| compound | symmetry | method | energy above hull [meV/atom] | cohesive energy [eV/atom] | states at Fermi level [per eV per atom] | unenhanced Sommerfeld coefficient [mJ/(mol K²)] | density [g/cm³] |
|---|---|---|---|---|---|---|---|
| Zn-Ga compound Zn₄Ga₃ | Immm | DFT (r2SCAN) | 90 | 1.97 | 0.31 | 5.11 | 7.15 |